First-principles data

Compound	Symmetry	System	Theory	Result	measured
MgBiIO6	P312	at 600 K	r²SCAN	κ_lat (a axis) 2.7 W/(m·K); lattice thermal conductivity along [010] 2.7 W/(m·K); κ_L along c 2.4 W/(m·K)	-
Ba2TeF2	I4/mmm	at 300 K	r2SCAN+rVV10	phonon thermal conductivity (κ_ph) 4.1 W/(m·K); lattice thermal conductivity without isotope scattering 4.2 W/(m·K); lattice thermal conductivity of a polycrystal with 100 nm grains 2.9 W/(m·K); lattice thermal diffusivity (D_lat) 2.8 mm²/s; heat capacity at constant volume (C_v) 1.49 MJ/(m³ K); heat-capacity-weighted anharmonic phonon linewidth as a percentage of frequency 1.7	-
α-manganese telluride	-	at 300 K	r2SCAN+rVV10	κ_lat (a axis) 1.8 W/(m·K); lattice thermal conductivity along [010] 1.8 W/(m·K); κ_L along c 2.9 W/(m·K)	thermal conductivity 0.013 W/(cm K) (298 K, stoichiometric)
La2YScS6	P21/c	at 300 K	r²SCAN	κ_lat (a axis) 1.5 W/(m·K); lattice thermal conductivity along [010] 1.9 W/(m·K); κ_L along c 1.6 W/(m·K)	-
Pt2KSe3	R-3m	at 600 K	r2SCAN+rVV10	κ_lat (a axis) 2.3 W/(m·K); lattice thermal conductivity along [010] 2.3 W/(m·K); κ_L along c 0.49 W/(m·K)	-
BiCaO3	R3	at 300 K	r²SCAN	phonon thermal conductivity (κ_ph) 3.7 W/(m·K); lattice thermal conductivity without isotope scattering 3.7 W/(m·K); lattice thermal conductivity of a polycrystal with 100 nm grains 2.4 W/(m·K); lattice thermal diffusivity (D_lat) 1.6 mm²/s; heat capacity at constant volume (C_v) 2.33 MJ/(m³ K); heat-capacity-weighted anharmonic phonon linewidth as a percentage of frequency 3.5	-
La2MnZnAs2O2	P-4m2	at 600 K	r²SCAN	κ_lat (a axis) 4.6 W/(m·K); lattice thermal conductivity along [010] 4.6 W/(m·K); κ_L along c 2.0 W/(m·K)	-
Ni2O5S	C2/m	at 300 K	r2SCAN+U	κ_lat (a axis) 1.8 W/(m·K); κ_L along c 1.2 W/(m·K)	-
Nb4Ba5O15	P-3m1	at 600 K	r²SCAN	phonon thermal conductivity (κ_ph) 1.7 W/(m·K); lattice thermal conductivity without isotope scattering 1.7 W/(m·K); lattice thermal conductivity of a polycrystal with 100 nm grains 1.6 W/(m·K); lattice thermal diffusivity (D_lat) 0.63 mm²/s; heat capacity at constant volume (C_v) 2.70 MJ/(m³ K); heat-capacity-weighted anharmonic phonon linewidth as a percentage of frequency 6.3	-
CoCaF6	R-3	at 300 K	r2SCAN+U	phonon thermal conductivity (κ_ph) 1.7 W/(m·K); lattice thermal conductivity without isotope scattering 1.7 W/(m·K); lattice thermal conductivity of a polycrystal with 100 nm grains 1.5 W/(m·K); lattice thermal diffusivity (D_lat) 0.68 mm²/s; heat capacity at constant volume (C_v) 2.56 MJ/(m³ K); heat-capacity-weighted anharmonic phonon linewidth as a percentage of frequency 6.2	-
PrPS4	I4_1/acd	at 300 K	r²SCAN	κ_lat (a axis) 2.2 W/(m·K); lattice thermal conductivity along [010] 2.2 W/(m·K); κ_L along c 2.3 W/(m·K)	-
MnHfAs2O8	I-4m2	at 600 K	r2SCAN+U	phonon thermal conductivity (κ_ph) 3.6 W/(m·K); lattice thermal conductivity without isotope scattering 3.6 W/(m·K); lattice thermal conductivity of a polycrystal with 100 nm grains 3.0 W/(m·K); lattice thermal diffusivity (D_lat) 1.1 mm²/s; heat capacity at constant volume (C_v) 3.21 MJ/(m³ K); heat-capacity-weighted anharmonic phonon linewidth as a percentage of frequency 3.7	-